VSnS₄ (Cmmm) / GGA-PBE / cell volume 258.4 Å³ / number of formula units Z 2
antifluorite magnesium germanide / PBE+D3(BJ) / cell volume V (12 atoms) 253.6 Å³
NaSr₄B₃N₆ (Im-3m) / r2SCAN meta-GGA / volume of the unit cell 427.3 Å³ / number of formula units Z 2
Bi₃SiO₇ (P6₃) / r2SCAN meta-GGA / volume of the conventional unit cell 306.0 Å³ / number of atoms in the cell 22 / volume per atom 13.91 Å³
C₈H₄Cl₂N₂ (C2/c) / rVV10 / unit cell volume (64 atoms) 759.2 Å³
B20 CoSi (P213) / MS2 / unit cell volume (8 atoms) 84.16 Å³ / volume per atom 10.52 Å³
PtCoOSe (R3m) / GGA-PBEsol / conventional cell volume (hexagonal axes, 12 atoms) 162.5 Å³
Pb₂CdSn₂S₅ (R-3m) / r²SCAN+rVV10 / unit cell volume (hexagonal axes) 724.0 Å³ / number of formula units Z 3
Li₄CuNBrCl (Imm2) / MACE-MPA-0+D3(BJ) (machine-learned potential) / unit cell volume (Z = 2) 250.2 Å³
BaAg₂AuZn (I4mm) / PET-MAD-S 1.6 (machine-learned potential) / conventional cell volume (Z = 2) 235.4 Å³
HfW₂Si₂C₅ (R3m) / r2SCAN meta-GGA / unit cell volume (hexagonal axes) 373.2 Å³ / number of atoms in the cell 30
Eu3S4 (I-43d) / HSEsol / volume of the unit cell (Z = 4) 605.4 Å³
Y₂CoSn₈ (P4/mmm) / SevenNet-0 (machine-learned potential) / volume of the conventional unit cell (11 atoms) 269.5 Å³
La₂AuSn (P2₁/m) / r2SCAN meta-GGA / unit cell volume 243.4 Å³ / number of formula units Z 2
ordered Hf₀.₅Ti₀.₅O₂ (I4₁/amd) / PET-OMAD-S+D3(BJ) (machine-learned potential) / conventional cell volume 283.6 Å³ / number of atoms in the cell 24
SrMgAg₅ (I-4m2) / PET-OMAD-S (machine-learned potential) / cell volume V 278.2 Å³ / number of formula units Z 2 / volume per atom 19.87 Å³
3R-cuprous chromite / rev-vdW-DF2 / unit cell volume (hexagonal axes) 129.6 Å³ / number of formula units Z 3
TbAsSe (Pnma) / r2SCAN meta-GGA / unit cell volume (Z = 4) 270.2 Å³
Zn₄SeSTe₂ (Fmm2) / PET-OMat-S (machine-learned potential) / unit cell volume 818.7 Å³ / number of atoms in the cell 32
Eu₂ZnGe₂OS₆ (P-42₁m) / r²SCAN+D3 / unit cell volume 529.9 Å³ / number of formula units Z 2 / volume per atom 22.08 Å³
Ba₃Ni₂Zn (Pnma) / r2SCAN meta-GGA / volume of the conventional unit cell 740.9 Å³ / number of atoms in the cell 24
ordered In₀.₂₅Al₀.₇₅N (P3m1) / GGA-PBEsol / unit cell volume (8 atoms) 93.20 Å³
W3MoSe8 (P-6m2) / MACE-MPA-0+D3(BJ) (machine-learned potential) / unit cell volume 246.5 Å³ / number of atoms in the cell 12
zinc blende tin(II) telluride / r2SCAN meta-GGA / volume of the conventional unit cell 368.5 Å³ / number of atoms in the cell 8 / volume per atom 46.06 Å³